Simulation summary

## PtCuAl2 (P-6m2)
r2SCAN results
resistivity times mean free path, ρλ (along c): 10.03 10⁻¹⁶ Ω m²

## Ta2Co (I4/mcm)
PBEsol results
resistivity times mean free path, ρλ (along c): 12.53 10⁻¹⁶ Ω m²

## LaNi2P2 (I4/mmm, tetragonal), -1% biaxial strain in the (001) plane
PBEsol results
resistivity times mean free path, ρλ (along c): 13.01 10⁻¹⁶ Ω m²
energy relative to the unstrained cell: 2.210 meV/atom
mean in-plane stress, positive in tension: -2.497 GPa

## Sr4SbAs (P4/mmm)
r2SCAN results
resistivity times mean free path, ρλ (along c): 28.71 10⁻¹⁶ Ω m²

## CaRh3InGe (P-6m2, hexagonal)
PBEsol results
resistivity times mean free path, ρλ (along c): 5.314 10⁻¹⁶ Ω m²
Poisson's ratio (Hill average): 0.326
longitudinal speed of sound in a polycrystal: 4.952 km/s
transverse speed of sound in a polycrystal: 2.517 km/s
elastic Debye temperature: 319.3 K

## Mg5Pd (P4/mmm, tetragonal)
PBEsol results
resistivity times mean free path, ρλ (along c): 10.77 10⁻¹⁶ Ω m²

## Ir5Ru (P4/mmm, tetragonal)
PBEsol results
resistivity times mean free path, ρλ (along c): 5.021 10⁻¹⁶ Ω m²

## Cd2B (P-3m1, trigonal), on the lattice of Mg2B
r2SCAN results
resistivity times mean free path, ρλ (along c): 11.88 10⁻¹⁶ Ω m²

## YPdZnSi2 (I-4m2)
r2SCAN results
resistivity times mean free path, ρλ (along c): 21.30 10⁻¹⁶ Ω m²